Simulation summary

PBEsol+DMFT predicts that Ni2GaAl [P4/mmm] has a Sommerfeld coefficient γ of 4.184 mJ/(mol K²).
r²SCAN predicts that Au4Al with nickel occupying 8 out of 16 gold sites (remark: it fails the test of stability) has a reaction volume change ΔV/V_0 (elements → compound) of -3.59 %, a formation enthalpy of -0.205 eV/atom and a ΔE vs. competing phases of 0.10 eV/atom.